[r2SCAN] ScPd3In2 in P4/mmm: energy above the convex hull = 64 meV/atom, E_coh = 4.24 eV per atom, DOS(EF) = 0.42 per eV per atom, γ_bare = 6.00 mJ/(mol K²), ρ = 9.34 g cm⁻³
[r2SCAN] BaSr3Zn8 in P3m1: energy above the convex hull = 56 meV/atom, E_coh = 1.78 eV per atom, DOS(EF) = 0.52 per eV per atom, γ_bare = 14.8 mJ/(mol K²), ρ = 5.57 g cm⁻³
[r2SCAN] Ta₁₅Nb in Cmmm, orthorhombic: energy above the convex hull = 9 meV/atom, E_coh = 7.86 eV per atom, DOS(EF) = 1.27 per eV per atom, γ_bare = 48.0 mJ/(mol K²), ρ = 16.14 g cm⁻³, E_form (SOC) = -0.001 eV per atom
[r2SCAN] V₃GeN in Cmcm, orthorhombic: energy above the convex hull = 15 meV/atom, E_coh = 5.34 eV per atom, DOS(EF) = 0.73 per eV per atom, γ_bare = 8.60 mJ/(mol K²), ρ = 6.78 g cm⁻³